compound; space group; system; functional; γ [mJ/(mol K²)]
Ti4Nb4Ir (1 1 0) surface; I4/mmm, No. 139; d_slab = 13.6 Å; PBEsol+DMFT; 37.080
SrCa3Rh6Mg2; R3m; -; PBEsol+DMFT; 17.09
MgZrCo4; F-43m, No. 216; -; PBEsol+DMFT; 33.738
Co2NiCu2; C2/m, No. 12; uniaxial strain ε = -2% along [010]; PBEsol+DMFT; 79.05
TaFePtPd; I-4m2, No. 119; (001) plane strained biaxially by +1%; PBEsol+DMFT; 48.28
VMoN; P31m, No. 157; -; PBEsol+DMFT; 6.903
ZrTaNb6; Amm2, No. 38; shear strain of +3.6% between the [001] and [010] directions; PBEsol+DMFT; 32.152
CrIr3; Pm-3m, No. 221; -; PBEsol+DMFT; 16.192